crystal	symmetry	theory	result
RbBi2NbSe6	C2/m	SevenNet-l3i5 (machine-learned potential)	conventional cell volume (40 atoms) 1291 Å³
Hf3ZrS8	#10	PET-OMat-S+D3(BJ) (machine-learned potential)	unit cell volume 265.2 Å³; number of formula units Z 1; volume per atom 22.10 Å³
SrNi7C32O32	#146	r²SCAN+rVV10	unit cell volume (hexagonal axes, 216 atoms) 3564 Å³
RuPtNi4Si6	#25	DFT (PBEsol)	unit cell volume (Z = 1) 145.6 Å³
Li6PdH8	#225	r2SCAN meta-GGA	volume of the conventional unit cell (Z = 4) 519.6 Å³
ZrNb2CN2	#107	r2SCAN meta-GGA	cell volume (Z = 2) 137.3 Å³
Ca4S3F2	#166	r2SCAN meta-GGA	cell volume V (hexagonal axes, 27 atoms) 536.2 Å³
Mg2Zn3O5	#139	DFT-LDA	unit cell volume 185.3 Å³; number of formula units Z 2
PrOsPO	P4/nmm	r2SCAN meta-GGA	cell volume (8 atoms) 137.4 Å³; volume per atom 17.17 Å³
BiSbOS2	P4/nmm	HSE06+D3(BJ)	volume of the unit cell 199.3 Å³; number of formula units Z 2; volume per atom 19.93 Å³
ZrNbPt2Pd4	#123	r2SCAN meta-GGA	cell volume (8 atoms) 126.4 Å³; volume per atom 15.80 Å³
SrIrTlH6	#216	r2SCAN meta-GGA	volume of the unit cell (36 atoms) 477.4 Å³